Computed values

We ran r²SCAN on Ca3Au4Al2 (No. 12) and found that its minimum gold–aluminum bond distance d_min is 2.56 Å and its minimum calcium–gold bond distance d_min is 3.00 Å.

We ran r²SCAN on diiron silicide (No. 123) and found that its minimum iron–silicon bond distance d_min is 2.37 Å and its minimum Fe–Fe interatomic distance is 2.44 Å.

We ran r²SCAN+rVV10 on Zn3BeTe4 (No. 121) and found that its minimum beryllium–tellurium bond distance d_min is 2.46 Å and its minimum zinc–tellurium bond distance d_min is 2.62 Å.

When Rb2CuHgCl6 (I4/mmm) is calculated with r²SCAN+U+rVV10, the minimum copper–chlorine bond distance d_min is 2.29 Å, the minimum mercury–chlorine bond distance d_min is 2.39 Å and the minimum rubidium–chlorine bond distance d_min is 3.61 Å.

When Ba2CuZn (No. 194) is calculated with r²SCAN+rVV10, the minimum copper–zinc bond distance d_min is 2.60 Å.

We ran r²SCAN on Sr2PuO4 (No. 55) and found that its minimum plutonium–oxygen bond distance d_min is 2.17 Å and its minimum strontium–oxygen bond distance d_min is 2.49 Å.

We ran r²SCAN on RhAgZn4 (C2/m) and found that its minimum Zn–Zn interatomic distance is 2.57 Å, its minimum rhodium–zinc bond distance d_min is 2.59 Å and its minimum silver–zinc bond distance d_min is 2.71 Å.

When Rh6In3Sn2B2 (No. 189) is calculated with r²SCAN, the minimum rhodium–boron bond distance d_min is 2.14 Å, the minimum indium–boron bond distance d_min is 2.67 Å and the minimum rhodium–tin bond distance d_min is 2.85 Å.

When NaCd2CrF8 (No. 65) is calculated with r²SCAN+U, the minimum chromium–fluorine bond distance d_min is 1.91 Å, the minimum sodium–fluorine bond distance d_min is 2.14 Å and the minimum cadmium–fluorine bond distance d_min is 2.18 Å.

We ran r²SCAN on Zr2AuB2 (No. 65) and found that its minimum B–B interatomic distance is 1.72 Å, its minimum zirconium–boron bond distance d_min is 2.46 Å and its minimum gold–boron bond distance d_min is 2.99 Å.

We ran r²SCAN on MgV4Rh5 (No. 123) and found that its minimum vanadium–rhodium bond distance d_min is 2.55 Å and its minimum magnesium–rhodium bond distance d_min is 2.76 Å.

We ran r²SCAN on ZnHfO3 (No. 167) and found that its minimum zinc–oxygen bond distance d_min is 1.91 Å and its minimum hafnium–oxygen bond distance d_min is 2.09 Å.

When Hf4VZn3 (No. 123) is calculated with r²SCAN, the minimum hafnium–zinc bond distance d_min is 2.85 Å and the minimum hafnium–vanadium bond distance d_min is 2.87 Å.

When FeCoP (P4/nmm) is calculated with r²SCAN, the minimum cobalt–phosphorus bond distance d_min is 2.21 Å and the minimum iron–phosphorus bond distance d_min is 2.21 Å.

When Ag3PSe4 (No. 218) is calculated with r²SCAN, the minimum phosphorus–selenium bond distance d_min is 2.23 Å and the minimum silver–selenium bond distance d_min is 2.72 Å.

When LiTi3O6 (No. 8) is calculated with r²SCAN+U, the minimum titanium–oxygen bond distance d_min is 1.83 Å and the minimum lithium–oxygen bond distance d_min is 1.85 Å.

When Ba3Ni3Zn (No. 63) is calculated with r²SCAN, the minimum Ni–Ni interatomic distance is 2.42 Å, the minimum nickel–zinc bond distance d_min is 2.54 Å and the minimum barium–nickel bond distance d_min is 2.86 Å.

When Ti4V3 (No. 11) is calculated with r²SCAN, the minimum titanium–vanadium bond distance d_min is 2.63 Å.

We ran r²SCAN+U on MgVF5 (No. 14) and found that its minimum vanadium–fluorine bond distance d_min is 1.87 Å and its minimum magnesium–fluorine bond distance d_min is 1.93 Å.

When Zn3MnSe4 (No. 121) is calculated with r²SCAN, the minimum zinc–selenium bond distance d_min is 2.45 Å and the minimum manganese–selenium bond distance d_min is 2.53 Å.

We ran r²SCAN on Sc2Fe (No. 12) and found that its minimum Fe–Fe interatomic distance is 2.30 Å and its minimum scandium–iron bond distance d_min is 2.69 Å.

When V4Ga2CN (No. 164) is calculated with r²SCAN, the minimum vanadium–nitrogen bond distance d_min is 1.99 Å, the minimum vanadium–carbon bond distance d_min is 2.01 Å and the minimum vanadium–gallium bond distance d_min is 2.68 Å.

When Y3Mg3PtCuAu (No. 174) is calculated with r²SCAN, the minimum magnesium–copper bond distance d_min is 2.69 Å, the minimum magnesium–gold bond distance d_min is 2.93 Å, the minimum magnesium–platinum bond distance d_min is 2.94 Å and the minimum yttrium–platinum bond distance d_min is 2.96 Å.

We ran r²SCAN on LaMg2Zn4 (No. 139) and found that its minimum Zn–Zn interatomic distance is 2.60 Å, its minimum Mg–Mg interatomic distance is 2.79 Å and its minimum lanthanum–zinc bond distance d_min is 3.09 Å.

We ran r²SCAN+rVV10 on K3LiCe3S8 (No. 166) and found that its minimum cerium–sulfur bond distance d_min is 2.70 Å, its minimum lithium–sulfur bond distance d_min is 2.79 Å and its minimum potassium–sulfur bond distance d_min is 3.14 Å.

We ran r²SCAN on rhodium trifluoride (No. 62) and found that its minimum rhodium–fluorine bond distance d_min is 1.98 Å.

We ran r²SCAN+rVV10 on CsNaHg2I6 (No. 148) and found that its minimum mercury–iodine bond distance d_min is 2.74 Å, its minimum sodium–iodine bond distance d_min is 3.15 Å and its minimum cesium–iodine bond distance d_min is 3.80 Å.

We ran r²SCAN+rVV10 on Na3Nd2ErTe6 (No. 12) and found that its minimum erbium–tellurium bond distance d_min is 3.07 Å, its minimum neodymium–tellurium bond distance d_min is 3.16 Å and its minimum sodium–tellurium bond distance d_min is 3.19 Å.

We ran r²SCAN on Na2BaNpF8 (No. 119) and found that its minimum neptunium–fluorine bond distance d_min is 2.28 Å, its minimum sodium–fluorine bond distance d_min is 2.50 Å and its minimum barium–fluorine bond distance d_min is 2.60 Å.

We ran r²SCAN on Mo2Pt9Zn (No. 123) and found that its minimum molybdenum–platinum bond distance d_min is 2.71 Å, its minimum Pt–Pt interatomic distance is 2.77 Å and its minimum platinum–zinc bond distance d_min is 2.78 Å.

We ran r²SCAN on Ag2Au4Ga3 (No. 64) and found that its minimum gold–gallium bond distance d_min is 2.54 Å and its minimum silver–gold bond distance d_min is 2.87 Å.

We ran r²SCAN on Y2NiRu (No. 38) and found that its minimum nickel–ruthenium bond distance d_min is 2.40 Å and its minimum yttrium–ruthenium bond distance d_min is 2.95 Å.